| Compound | Symmetry | Case | Theory | Volume occupied by a single inserted H atom [Å^3] | net cell magnetic moment change ΔM for one added H atom [Bohr magnetons] |
|---|---|---|---|---|---|
| Gd2Si2O7 (gadolinium disilicate) | P21/c, No. 14 | H interstitial | r2SCAN | 5.3 | 0.11 |